| compound | space group | case | functional | remark | defect formation energy E^f for a mid-gap Fermi level [eV] |
|---|---|---|---|---|---|
| Cu3PSe2S2 | Pmn21 | S on Se's site, site 2a at 0 0.82 0.13, in the growth that favours it most | r2SCAN with HSE06 band edges | further charges may be stable | -0.06 |
| Ho2Si4CN6 | No. 14 | aluminum-on-silicon substitution (Al_{Si}), crystallographic site 4e at (0.18, 0.23, 0.66), synthesis conditions most favoring the defect | r2SCAN with HSE06 band edges | further charges may be stable | 1.04 |
| cubic aluminum phosphide | - | beryllium-on-aluminum substitution (Be_{Al}), at the defect's most favorable μ limit | r2SCAN with HSE06 band edges | - | 0.54 |
| ScWN3 | No. 11 | tungsten antisite on the nitrogen site (W_{N}), 2e site (0.78, 0.25, 0.76), in equilibrium with the decomposition products of the host | r2SCAN with HSE06 band edges | further charges may be stable | 6.18 |
| Zn2SnSe4 | No. 82 | selenium antisite on the tin site (Se_{Sn}), at the defect's most favorable μ limit | r2SCAN+rVV10 with HSE06 band edges | - | 1.45 |
| MgZnSe2 | No. 122 | native selenium interstitial (Se_{i}), at the defect's most favorable μ limit | r2SCAN+rVV10 with HSE06 band edges | - | 1.65 |
| Ca4Nb2O9 | No. 14 | calcium vacancy (V_{Ca}), crystallographic site 4e at (0.41, 0.05, 0.16), synthesis conditions most favoring the defect | r2SCAN with HSE06 band edges | By its imaginary polar vibration the perfect crystal would distort at 0 K, and these numbers are for the undistorted form | 1.07 |
| MgSn2O3 | No. 62 | indium-on-tin substitution (In_{Sn}), 4c site (0.27, 0.25, 0.5), most favorable growth conditions for this defect | r2SCAN with HSE06 band edges | further charges may be stable | 0.41 |
| delafossite CuRhO2 | R-3m | interstitial Cu, in the growth that favours it most | r2SCAN with HSE06 band edges | - | 2.24 |
| Hf2ON2 | No. 1 | aluminum-on-hafnium substitution (Al_{Hf}), 1a site at x = 0.53, y = 0.76, z = 0.72, growth conditions giving the lowest defect formation energy | r2SCAN with HSE06 band edges | further charges may be stable | 2.30 |
| Ba7Zr(BO3)6 | No. 148 | fluorine-on-oxygen substitution (F_{O}), Wyckoff site 18f, x = 0.04, y = 0.87, z = 0.17, optimal growth conditions for forming this defect | r2SCAN with HSE06 band edges | further charges may be stable | 0.46 |
| Tl2HfSe3 | No. 11 | thallium antisite on the selenium site (Tl_{Se}), crystallographic site 2e at (0.45, 0.25, 0.29), synthesis conditions most favoring the defect | r2SCAN+rVV10 with HSE06 band edges | further charges may be stable | 2.19 |